Computed values

We ran DFT (r2SCAN) on TaAl in No. 11 and found that its density of states at the Fermi level is 0.46 per eV per atom. When ordered Mg0.5Cd0.25Zn0.25S in No. 121 is calculated with GW (G0W0@r²SCAN), the calculated band gap is 4.07 eV. When Sc3Si5 in No. 43 is calculated with DFT (r2SCAN), the lightness in the CIE L*a*b* color space is 78, the a* value is 0.00, the CIE b* is 1 and the chroma C* is 1. When C2/m In2Ge2O7(010) on P42/mnm GeO2(100) is calculated with r²SCAN+rVV10 with HSE06 band edges, the valence band lineup (film measured from the substrate) is 0.433 eV and the conduction band lineup (film measured from the substrate) is 0.561 eV. When Zr4NbPd3 in No. 123 is calculated with DFT (r2SCAN), the N_4d(E_F) of Zr in states/(eV·Zr atom) is 1.04, the N_4d(E_F) of Nb in states/(eV·Nb atom) is 1.30 and the N_4d(E_F) of Pd in states/(eV·Pd atom) is 0.30. We ran DFT (r2SCAN) on Zr3GeO8 in No. 121 (remark: signs depend on the cell's orientation) and found that its d14 (SHG) is 3.84 pm/V. We ran DFT (r2SCAN) on ScGa(BO3)2 in No. 148 (300 K) and found that its upper cut-off frequency enclosing 50% of the integrated spectral thermal conductivity κ(ω) for 100 nm grains is 136 cm^-1 and its upper cut-off frequency enclosing 90% of the integrated spectral thermal conductivity κ(ω) for 100 nm grains is 300 cm^-1. We ran DFT (r2SCAN) on HfNb2Mn in No. 71 (remark: metallic, and in good metals electrons carry most of the heat) and found that its Pugh's ratio B/G is 2.71, its longitudinal sound velocity v_L is 4.98 km s⁻¹, its v_t is 2.48 km s⁻¹, its average sound speed v_avg is 2.78 km s⁻¹, its Debye temperature (Θ_D) is 322 K and its glass limit of κ_lat is 0.84 W/(m K). When SrSbAs in No. 11 is calculated with r²SCAN+rVV10, the EFG tensor eigenvalue V_zz for Sr is 7.55 ×10²¹ V/m², the η_Q(Sr) is 0.04, the abs(C_Q) for Sr is 55.7 MHz, the max. NQR freq. (Sr) is 9.28 MHz and the EFG tensor eigenvalue V_zz for Sb is -10.5 ×10²¹ V/m². We ran DFT (r2SCAN) on Ir2CuZn5 in No. 139 and found that its ab-plane electron-phonon resistivity at room temperature is 18.54 μΩ cm, its phonon contribution to the c-axis resistivity at room temperature is 12.78 μΩ cm, its total EPC strength λ is 0.402 and its mean free path l_e of conduction electrons at room temperature is 7.733 nm. When La2ScPt4Ge3 in No. 115 is calculated with DFT (r2SCAN), the NN Pt–Ge separation is 2.48 Å, the NN Sc–Pt separation is 2.65 Å and the NN La–Ge separation is 3.28 Å. When Mo3S5Se in No. 156 is calculated with GFN1-xTB (tight binding) (remark: doubtful: it relaxed to a cell whose proportions differ from the given one's by over 8%), the calculated lowest direct bandgap is 0.835 eV. We ran r²SCAN with spin–orbit coupling on C7H5CdN3S2 in No. 14 and found that its valence-band spin splitting is 0.00 meV, its valence-band spin-splitting coefficient α is 0.00 eV Å, its spin splitting Δ_CB is 0.00 meV and its conduction-band spin-splitting coefficient α is 0.00 eV Å. When O on As's site in RbGe3As3 in Pnma (site 4c at 0.12 0.25 0.42, in the growth that favours it most) is calculated with r²SCAN+rVV10 with HSE06 band edges (remark: further charges may be stable), the formation energy (E_F = E_g/2) is 1.62 eV. We ran r²SCAN+rVV10 on a film of Zr3Al3C5(0001) [P63/mmc] on SrZnO2(001) [Pnma] (remark: this method failed a lab check: work of separation) and found that its separation work is 2.74 J/m². We ran r²SCAN with spin–orbit coupling on Al4SbAs3 in P-43m (remark: The undoped crystal's own electrons and holes change the coefficient by 10 μV/K or more up to 10¹⁸ per cm³ at 900 K, and the second set's often at heavier doping and lower temperature too. Those values hang on the gap, and on giving electrons and holes the same relaxation time. r2SCAN usually makes a gap too narrow. HSE06 gives these bands a gap of 1.21 eV) and found that its Seebeck coefficient α at 600 K without doping is -294 uV/K and its Seebeck coefficient α at 900 K without doping is -176 uV/K.